Simulation summary

r²SCAN+rVV10 shifted to the HSE06 gap predicts that C22H16N6O10Zn (P-1) has a refractive index at long wavelengths of 1.83, an electronic permittivity of 3.33, a refractive index at 589 nm of 1.89, a birefringence at long wavelengths of 0.524, a birefringence at 589 nm of 0.607 and a Abbe number of 17.

r²SCAN+rVV10 predicts that Ba3Al2P4 (C2/c) has a bulk over shear modulus of 2.20, a longitudinal sound speed of 4.50 km/s, a transverse sound speed of 2.39 km/s, a mean sound speed of 2.67 km/s, a Debye temperature of 263 K and a minimum lattice thermal conductivity of 0.57 W/(m K).